First-principles data

Q: What does optB88-vdW give for Zr5Se4 (space group I4/m, #87)?
A: The volume of the unit cell is 399.5 Å³ and the number of formula units Z is 2.

Q: What does hybrid DFT (HSE06) give for Cu2Al2Te3Se (space group P2221, #17)?
A: The volume of the unit cell is 836.8 Å³ and the number of formula units Z is 4.

Task: estimate the DFT (r2SCAN) result for BeSiSb2 (space group I-42d).
Answer: volume of the unit cell (Z = 4) 393.1 Å³ and volume per atom 24.57 Å³

Q: What does DFT (PBEsol) give for In4GaAsP4 (space group R3m)?
A: The volume of the unit cell (hexagonal axes, 30 atoms) is 745.9 Å³.

Task: estimate the MACE-MPA-0 (machine-learned potential) result for Ni5Al3 (space group Cmmm, #65).
Answer: volume of the unit cell 186.5 Å³, number of atoms in the cell 16 and volume per atom 11.66 Å³

Task: estimate the DFT (PBEsol) result for CaAg2Ga3 (space group P6/mmm, #191).
Answer: volume of the unit cell (Z = 1) 112.6 Å³ and volume per atom 18.77 Å³

Q: What does DFT (PBEsol) give for Sb6WO12 (space group R-3, #148)?
A: The volume of the unit cell (hexagonal axes, 57 atoms) is 866.9 Å³.

Q: What does PET-OMAD-S (machine-learned potential) give for Ag2SnS2Se (space group Cmc21, #36)?
A: The volume of the unit cell (Z = 4) is 592.0 Å³.

Task: estimate the DFT (r2SCAN) result for MgVB4 (space group P6/mmm).
Answer: volume of the unit cell (Z = 1) 52.32 Å³

Q: What does r²SCAN+rVV10 give for ordered In0.5Ga1.5S3 (space group P-31m, #162)?
A: The volume of the unit cell (20 atoms) is 432.0 Å³.

Task: estimate the PET-OMat-S (machine-learned potential) result for Nb11W (space group Immm, #71).
Answer: volume of the unit cell (24 atoms) 433.9 Å³

Task: estimate the BEEF-vdW result for Ba2Mg5Ag5 (space group Pmmm, #47).
Answer: volume of the unit cell (12 atoms) 311.2 Å³

Q: What does DFT (r2SCAN) give for CdSr2Ca2O5 (space group Cm, #8)?
A: The volume of the unit cell (Z = 2) is 300.9 Å³.

Task: estimate the DFT (r2SCAN) result for TaNbCo3Ni3 (space group Amm2, #38).
Answer: volume of the unit cell 191.6 Å³ and number of formula units Z 2

Task: estimate the DFT (PBE) result for HgMg5S4Se2 (space group Cm).
Answer: volume of the unit cell (24 atoms) 597.2 Å³

Q: What does DFT (r2SCAN) give for 2H-silver?
A: The volume of the unit cell (2 atoms) is 34.74 Å³.